{"formula": "chromium niobium nitride CrNb₂N₃", "sg": "P6̄2m, no. 189", "case": "(112̄0) surface plane", "xc": "r2SCAN", "E_surf [J/m2]": 2.51}